## ordered InTe$_{0.5}$Se$_{0.5}$ in P3m1, isolated sheet, 3 layers
rev-vdW-DF2 results
cleavage energy: 0.3 J m-2